Calculated properties

Tl3Sc3HfTe8 in R-3m, #166 by r²SCAN+rVV10 → hull distance 11 meV per atom, cohesive energy (E_coh) 4.14 eV/atom, density ρ 6.64 g/cc, formation energy E_f calculated with spin–orbit coupling (SOC) -1.016 eV/atom
Na3NpF8 in I4/mmm, #139 by r²SCAN+U → hull distance 0.0 meV per atom, density ρ 4.86 g/cc
KCOF3 in P21/c, #14 by r²SCAN → hull distance 7 meV per atom, cohesive energy (E_coh) 4.47 eV/atom, density ρ 2.51 g/cc